Calculations on Hf2Si in I4/mcm (-2% uniaxial strain along [110]) with r²SCAN yield a theoretical band-gap energy of 0.00 eV.
Calculations on tetragonal La2MgZn4Ga3 in P-4m2 with r²SCAN yield a real relative permittivity (n² − k²) at 633 nm of 1.2 and an Im(ε) at 633 nm of 23.
Calculations on O vacancy in ZrMo2O8 in C2/m (site 4i at 0.16 0 0.28) with HSE (remark: further charges may be stable) yield a photoluminescence linewidth at 300 K for recombination of a valence-band hole with the defect in charge state +1 of 0.79 eV.
With r²SCAN+U, with HSE06's ε∞, we obtain for monoclinic BaMo2O3(PO4)(P2O7) in Cc a static relative permittivity of 10.9.
With r²SCAN+U+rVV10, we obtain for monoclinic Mn5SnO12 in C2/m (300 K) a median group velocity v_g of the heat carriers in the direction of maximum thermal conductivity of 4.2 km/s and a κ-weighted median phonon lifetime for transport along the most conductive direction of 9.0 ps.
With r²SCAN, we obtain for trigonal TaOs3Be8 in P3m1 an average interband ε₂ between 800 and 2500 nm of 37.
With r²SCAN+rVV10, we obtain for KIrSb in P4/nmm a crystal density of 7.33 g cm⁻³, an E_compound − E_competing phases of 100 meV/atom, an E_coh of 4.06 eV/atom and an electronic density of states at the Fermi level N(E_F) of 0.72 per eV per atom.
Calculations on tetragonal MnAu12In3 in P4/mmm with r²SCAN yield an E_form of -0.14 eV/atom.
Calculations on tetragonal MnFeAl4 in P4/mmm with r²SCAN+rVV10 yield an atomic volume of 13.2 Å³/atom.
With GGA-PBEsol, we obtain for monoclinic RbLiCd3O4 in Cm (remark: doubtful) an average electronic part of the relative permittivity of 5.224 and a long-wavelength index of refraction (isotropic average) of 2.286.
With r²SCAN, we obtain for monoclinic ScO2 in C2/m a compression modulus of 191 GPa.
With r²SCAN, we obtain for orthorhombic SrMg6Zn6 in Immm a 3d-projected electron count per Zn site in the occupied bands of 10 and an E_F-referenced center of mass of the occupied Zn 3d partial DOS of -7.53 eV.
Calculations on hexagonal Fe3GaSi2 in P6/mmm (biaxially strained by +1.6% in the (0001) plane) with HSE03 yield a DOS near E_F (about ±0.4 eV) of 0.321 states/eV per atom, a largest atomic spin magnetic moment of 2.679 Bohr magnetons, an E_strained − E_unstrained of 6.826 meV/atom and an average of the two in-plane principal stresses (tension taken as positive) of 4.516 GPa.
With HISS+SOC, we obtain for the monoclinic Sr2Bi2O2Te3(010) surface in C2/m (6.4 Å thick) (remark: doubtful: it includes the strain energy of another functional's geometry) a surface energy γ of 0.64 J m-2.
Calculations on monoclinic LiCuP2O6 in C2/c with r²SCAN yield an E_above_hull of 69 meV/atom, an E_coh of 4.98 eV/atom and a crystal density of 3.17 g cm⁻³.
Calculations on monoclinic Ag2Mn2AlS6 in C2/m with r²SCAN yield an average Ag vibrational frequency ω_av of 68 cm⁻¹, an average Mn vibrational frequency ω_av of 199 cm⁻¹, an average Al vibrational frequency ω_av of 270 cm⁻¹ and an average S vibrational frequency ω_av of 225 cm⁻¹.